DFT results

Crystal	Symmetry	Theory	Cohesive energy [eV per atom]	experiment
Sr2Si5N8	Pmn2_1	r2SCAN	5.73	-
cubic BP	-	r²SCAN+rVV10	5.42	cohesive energy = 5.04 eV per atom (heats of formation)